First-principles data

r2SCAN meta-GGA gives Fe2P-type Pd2Ge a (1/ρ)(dρ/dT) at room temperature of 0.35 % per K, a 77 K resistivity of 3.5 uOhm cm, a ρ_wire (8 nm, 300 K, best of three axes) of 30 uOhm cm, a current-weighted electron mean free path at room temperature of 11 nm, a transport relaxation time τ_tr (Drude model, 300 K) of 12 fs and an electronic thermal conductivity from the Wiedemann–Franz law at room temperature of 44 W/m-K.
r2SCAN meta-GGA gives hexagonal Ti5Si3 a (1/ρ)(dρ/dT) at room temperature of 0.39 % per K, a 77 K resistivity of 4.9 uOhm cm, a ρ_wire (8 nm, 300 K, best of three axes) of 38 uOhm cm, a current-weighted electron mean free path at room temperature of 4.8 nm, a transport relaxation time τ_tr (Drude model, 300 K) of 16 fs and an electronic thermal conductivity from the Wiedemann–Franz law at room temperature of 16 W/m-K.
r2SCAN meta-GGA gives Ti3Ni4Zn in R-3m a (1/ρ)(dρ/dT) at room temperature of 0.35 % per K, a 77 K resistivity of 20 uOhm cm, a ρ_wire (8 nm, 300 K, best of three axes) of 110 uOhm cm, a current-weighted electron mean free path at room temperature of 1.4 nm, a transport relaxation time τ_tr (Drude model, 300 K) of 4.6 fs and an electronic thermal conductivity from the Wiedemann–Franz law at room temperature of 7.2 W/m-K.